Computed values

Calculations on C5H10N2O7P2 (P-1) with PET-MAD-S 1.6+D3(BJ) (machine-learned potential) yield a unit-cell volume of 463.0 Å³ and a number of atoms in the cell of 52.

Calculations on Ag3VSSe3 (R3m) with GGA-PBEsol yield a unit-cell volume (hexagonal axes) of 643.8 Å³ and a number of formula units Z of 3.

Calculations on Na2USe3 (C2/m) with r2SCAN+rVV10 yield a unit-cell volume (24 atoms) of 616.6 Å³.

Calculations on Nb3VS10 (Pm) with rVV10 yield a unit-cell volume of 384.1 Å³ and a number of formula units Z of 1.

With HSE06 hybrid DFT, we obtain for LiHf2O4F (Cmcm) a unit-cell volume (Z = 4) of 439.4 Å³.

Calculations on Ba4ZnCuF12 (C2/m) with r2SCAN meta-GGA yield a unit-cell volume (Z = 2) of 540.1 Å³.

With r2SCAN meta-GGA, we obtain for Mg2Co3Cu (R-3m) a unit-cell volume (hexagonal axes) of 242.3 Å³ and a number of formula units Z of 3.

With PET-OMat-S (machine-learned potential), we obtain for RbCrSe2 (R3m) a unit-cell volume (hexagonal axes) of 304.1 Å³ and a number of atoms in the cell of 12.

Calculations on Cu2AgAu (P4/mmm) with r2SCAN meta-GGA yield a unit-cell volume (4 atoms) of 57.76 Å³ and a volume per atom of 14.44 Å³.

With PET-OMat-S (machine-learned potential), we obtain for costibite (cobalt sulfoantimonide) a unit-cell volume (6 atoms) of 103.2 Å³ and a volume per atom of 17.20 Å³.

With GGA-PBEsol, we obtain for MgZn2Hg2S3Se2 (C2) a unit-cell volume of 939.5 Å³, a number of atoms in the cell of 40 and a volume per atom of 23.49 Å³.

Calculations on CuHgMn2O6 (C2/m) with r2SCANh yield a unit-cell volume of 255.8 Å³, a number of atoms in the cell of 20 and a volume per atom of 12.79 Å³.

Calculations on Sn2Se3 (tin sesquiselenide) (C2/m) with BEEF-vdW yield a unit-cell volume (Z = 2) of 285.3 Å³ and a volume per atom of 28.53 Å³.

Calculations on Rb2AsAgCl6 (Fm-3m) with rSCAN yield a unit-cell volume of 1093 Å³ and a number of formula units Z of 4.

Calculations on SrCd3O4 (Pm-3m) with r2SCAN meta-GGA yield a unit-cell volume (8 atoms) of 113.2 Å³.

With r2SCAN meta-GGA, we obtain for Hf2Ta2CN3 (R-3m) a unit-cell volume (hexagonal axes) of 270.5 Å³ and a number of atoms in the cell of 24.